Computed values

Within DFT-HSE06, PbFe3Ge2 in No. 187 (lattice fixed to that of Fe3Sn2Pb) is found to have a magnetization M of 1.47 Bohr magnetons per atom.
MnSc2TiO6 in P21/c was studied in r2SCAN+U, where its magnetization M equals 0.00 Bohr magnetons per atom.
Within DFT-r2SCAN, TaGa2Sr2SbO10 in No. 13 is found to have a magnetization M of 0.00 Bohr magnetons per atom.
Within AM05, HoIr in Pm-3m (remark: 4f moments left out) is found to have a magnetization M of 0.00 Bohr magnetons per atom.
Within DFT (LDA), AlNi5P in No. 123 is found to have a magnetization M of 0.00 Bohr magnetons per atom.
MnNF in No. 31 (at p = 8 GPa) was studied in DFT (LDA), where its magnetization M equals 0.00 Bohr magnetons per atom.
Within r2SCAN+U, VSiO3 in C2/c is found to have a magnetization M of 0.00 Bohr magnetons per atom.
BeGa2GeN4 in I-42m was studied in DFT-r2SCAN, where its magnetization M equals 0.00 Bohr magnetons per atom.
Pt2NiCo in No. 2 was studied in HSEsol, where its magnetization M equals 0.95 Bohr magnetons per atom.
Ba6Y3Cu9O20 in P-1 was studied in DFT-r2SCAN, where its magnetization M equals 0.00 Bohr magnetons per atom.
Within r2SCAN+U, CsK2Mo3F12 in R-3m is found to have a magnetization M of 0.17 Bohr magnetons per atom.
Mn4SiAsP2 in Pmm2 was studied in DFT-r2SCAN, where its magnetization M equals 0.00 Bohr magnetons per atom.